Calculated properties

cubic SeTe3Zn4 (P-43m, #215), Ge atom occupying a Se lattice site
functional: r2SCAN+rVV10, against HSE06's band edges
donor ionization energy: 1.84 eV
acceptor transition level relative to the valence band maximum: 0.66 eV
min(E_T − E_V, E_C − E_T) for the deepest defect level: 0.87 eV

amorphous GeO2, Nb on Ge's site
functional: HSE06
remark: this method missed its lab check; a learned potential made the glass; only 2 of 6 sites gave a value
trap level σ over sites (vertical transition +1 → 0, energies from E_v): 0.03 eV

P-421m BaS3(100) on I41/amd ZrSiO4(100)
functional: r2SCAN+rVV10 with HSE06 band edges
valence band lineup (BaS3 measured from ZrSiO4): 2.93 eV
conduction band lineup (BaS3 measured from ZrSiO4): -1.11 eV

tetragonal Ge4IrLa2Ni3 (P4mm, #99)
functional: r2SCAN
hyperbolic spectral bandwidth Δ(ħω): 0.00 eV
mean ε2 over 800–2500 nm (interband only, no Drude term): 37